{"compound": "AgCu6Si", "space_group": "P-6m2", "method": "GGA-PBEsol", "density of states within about 0.2 eV of the Fermi level [states/eV per atom]": 0.301, "shear modulus (Hill average) [GPa]": 49.71, "Young's modulus (Hill average) [GPa]": 135.2, "elastic constant C11 [GPa]": 236.3, "elastic constant C12 [GPa]": 139.4, "elastic constant C13 [GPa]": 109.0}
{"compound": "KAgV2Te2O12", "space_group": "Cm", "method": "HSE06 hybrid DFT", "lattice thermal conductivity along a at 300 K by the Boltzmann equation in HSE06 [W/(m K)]": 1.28, "lattice thermal conductivity along b at 300 K by the Boltzmann equation in HSE06 [W/(m K)]": 2.03, "lattice thermal conductivity along c at 300 K by the Boltzmann equation in HSE06 [W/(m K)]": 1.41, "free path beyond which half of the heat is carried at 300 K by the Boltzmann equation in HSE06 [nm]": 2.9, "mean lattice thermal conductivity with one isotope of each element at 300 K by the Boltzmann equation in HSE06 [W/(m K)]": 1.58, "share of the heat-carrying phonons' scattering that is by four-phonon collisions at 300 K by the Boltzmann equation in HSE06 [%]": 25.8}
{"compound": "Y2Co3P4", "space_group": "Cmce", "method": "r2SCAN meta-GGA", "density [g/cm³]": 6.04, "energy above competing phases [meV/atom]": 232, "cohesive energy [eV/atom]": 4.86, "states at Fermi level [per eV per atom]": 0.31}
{"compound": "La2MgCu2", "space_group": "P4/mbm", "method": "r2SCAN meta-GGA", "resistivity rise at 300 K [% per K]": 0.34, "resistivity at 77 K [μΩ cm]": 17, "resistivity of 8nm wire along best of three axes at 300 K [μΩ cm]": 90, "current weighted mean free path at 300 K [nm]": 2.4, "Drude lifetime at 300 K [fs]": 5.4, "electronic thermal conductivity by Wiedemann Franz at 300 K [W/(m K)]": 9.2}
{"compound": "Cd4ZnS5", "space_group": "R3m", "system": "holes", "method": "HSE06 + SOC", "Seebeck coefficient at 600 K (doping 1e+18 per cm³) [μV/K]": 654, "Seebeck coefficient at 600 K (doping 1e+19 per cm³) [μV/K]": 457, "Seebeck coefficient at 600 K (doping 1e+20 per cm³) [μV/K]": 267, "Seebeck coefficient at 600 K (doping 1e+21 per cm³) [μV/K]": 118}
{"compound": "T-lanthanum copper oxide(101) slab", "space_group": "I4/mmm", "system": "top layer CuO, then O, from the bulk band edges", "method": "HSE06 hybrid DFT", "surface ionization energy [eV]": 5.08}
{"compound": "ZrTi2Fe9", "space_group": "R-3m", "method": "r2SCAN meta-GGA", "shear modulus [GPa]": 91.8, "Young's modulus [GPa]": 230, "Poisson ratio": 0.25, "density [g/cm³]": 7.08, "hydrostatic bulk modulus [GPa]": 155, "universal anisotropy index": 0.12}
{"compound": "BiMnO2Cl", "space_group": "P21/m", "method": "r²SCAN+U+rVV10", "electron effective mass [electron masses]": 0.81}
{"compound": "VMo2O6", "space_group": "P42/mnm", "method": "r2SCAN meta-GGA", "formation energy [eV per atom]": -2.27}
{"compound": "Ag3Ga", "space_group": "Imm2", "method": "r2SCAN meta-GGA", "states at the Fermi level per eV per atom of its element (Ag 4d)": 0.048, "states at the Fermi level per eV per atom of its element (Ga 4s)": 0.095, "states at the Fermi level per eV per atom of its element (Ga 4p)": 0.45}
{"compound": "Ca2IrP2", "space_group": "C2/m", "method": "HSE06 hybrid DFT", "calculated band gap [eV]": 0.00}
{"compound": "Ir2S3", "space_group": "Pbcn", "method": "r²SCAN + SOC", "remark": "The undoped crystal's own electrons and holes change the coefficient by 10 μV/K or more up to 10¹⁸ per cm³ at 900 K, and the second set's often at heavier doping and lower temperature too. Those values hang on the gap, and on giving electrons and holes the same relaxation time. r2SCAN usually makes a gap too narrow", "undoped Seebeck coefficient with scattering by density of states (600 K) [μV/K]": 752, "undoped Seebeck coefficient with scattering by density of states (900 K) [μV/K]": 488}
{"compound": "ZrTaN3", "space_group": "Pnma", "method": "r2SCAN meta-GGA", "formation energy [eV per atom]": -1.47}
{"compound": "ScRh4In3", "space_group": "Pmmm", "method": "LAK", "calculated band gap [eV]": 0.00}
{"compound": "Fe3Ir2", "space_group": "C2/m", "method": "r2SCAN meta-GGA", "mean Bader charge (Fe) [e]": 0.57, "mean Bader charge (Ir) [e]": -0.86}
{"compound": "gamma2-AuZn3", "method": "r2SCAN meta-GGA", "bulk modulus [GPa]": 117}
{"compound": "Y4CoIr3Al4", "space_group": "Pm", "method": "r2SCAN meta-GGA", "density [g/cm³]": 8.07, "energy above competing phases [meV/atom]": 43, "cohesive energy [eV/atom]": 5.59, "states at Fermi level [per eV per atom]": 0.46}
{"compound": "Ce5ON4", "space_group": "Immm", "method": "HSE06 hybrid DFT", "sizes of the largest moments within atomic spheres (Ce) [μB]": 0.91}
{"compound": "Sr2Pd3Cu", "space_group": "P63/mmc", "method": "r2SCAN meta-GGA", "resistivity times mean free path along worst axis [×10⁻¹⁶ Ω m²]": 28.6}
{"compound": "LaSe2F", "space_group": "C2/m", "method": "r2SCAN meta-GGA", "nearest neighbours (Se–Se) [Å]": 2.39, "nearest neighbours (La–F) [Å]": 2.44}
{"compound": "Sn3CdS4", "space_group": "P-43m", "method": "r2SCAN meta-GGA", "volume [Å³ per atom]": 31.8}
{"compound": "NbVCAs", "space_group": "P-3m1", "method": "r2SCAN meta-GGA", "states at the Fermi level per eV per atom of its element (Nb 4d)": 0.59, "states at the Fermi level per eV per atom of its element (V 3d)": 0.95, "states at the Fermi level per eV per atom of its element (C 2p)": 0.077, "states at the Fermi level per eV per atom of its element (As 4s)": 0.016, "states at the Fermi level per eV per atom of its element (As 4p)": 0.16}
{"compound": "GaAl2P2Sb(100) slab", "space_group": "I-4m2", "system": "10.0 Å thick film", "method": "DFT-LDA", "surface ionization energy [eV]": 4.99}
{"compound": "CaLa2PtO6", "space_group": "P21/c", "method": "r2SCAN meta-GGA", "formation energy [eV per atom]": -2.78}
{"compound": "YZn2Sn2", "space_group": "Cmcm", "method": "r2SCAN meta-GGA", "mean Bader charge (Y) [e]": 1.53, "mean Bader charge (Zn) [e]": -0.13, "mean Bader charge (Sn) [e]": -0.63}
{"compound": "Ba2ScInS5", "space_group": "Cmc21", "method": "r²SCAN+rVV10", "mean on site force constant (Ba) [N/m]": 80, "mean on site force constant (Sc) [N/m]": 119, "mean on site force constant (In) [N/m]": 168, "mean on site force constant (S) [N/m]": 102}
{"compound": "Fe8Zn", "space_group": "I4/mmm", "method": "r2SCAN meta-GGA", "bulk modulus [GPa]": 163}
{"compound": "Sn3Sb2Se", "space_group": "P21/c", "method": "r²SCAN+rVV10", "band centre from the Fermi level (filled shells, Sb 5p) [eV]": -3.14, "electrons per atom (filled shells, Se 4p)": 4.5, "band centre from the Fermi level (filled shells, Se 4p) [eV]": -3.36}
{"compound": "tetragonal ZrSiSe(001)/orthorhombic Si2CN4(100) junction", "method": "r²SCAN+rVV10", "shortest distance across [Å]": 3.26, "interface dipole [eV]": 0.05}
{"compound": "C18H18N8NiO2", "space_group": "P-1", "method": "r²SCAN+rVV10", "bulk modulus [GPa]": 15}
{"compound": "LaRhGe", "space_group": "P4/nmm", "method": "PBEsol+DMFT", "largest lasting moment of a d shell in the paramagnet [μB]": 0.086, "largest instantaneous moment of a d shell [μB]": 1.224, "mass enhancement of the quasiparticles": 1.051}
{"compound": "La4Bi2O9", "space_group": "P1", "system": "Mn_Bi", "method": "r²SCAN, against HSE06's band edges", "defect's donor level, below the conduction-band bottom [eV]": 2.82, "defect's acceptor level, above the valence-band top [eV]": 2.56, "defect's deepest level, from the nearer band edge [eV]": 1.04}